Simulation summary

With hybrid DFT (HSE06), we obtain for RhCoCs2S4 (space group Imm2, orthorhombic) (remark: another spin order may be lower) a net moment per formula unit of 2.0 μB.

With hybrid DFT (HSE06), we obtain for V3Ba2O9 (space group P21, monoclinic) a net moment per formula unit of 0.00 μB.